Computed values

monoclinic Sr₂Pt₂Al (C2/c, monoclinic) by r2SCAN => elastic constant (C44) 31.1 GPa, elastic constant (C55) 39.7 GPa, elastic constant (C66) 35.9 GPa, elastic constant (C15) -7.1 GPa, elastic constant (C25) 2.3 GPa, elastic constant (C35) -7.9 GPa
TiSi3C4 (P-4m2), at 8 GPa by r2SCAN => lattice constant a 3.094 Å, lattice constant c 8.890 Å, density 3.516 g/cm³, mean distance to the nearest neighbour 1.885 Å, shortest distance from Ti to its first shell of neighbours 1.996 Å, longest distance from Ti to its first shell of neighbours 1.996 Å